First-principles data

Q: What does HSE06 hybrid DFT give for Sm₅Tb₃N₈ (R3̄m, no. 166) (remark: 4f levels left out)?
A: The computed band gap is 0.69 eV.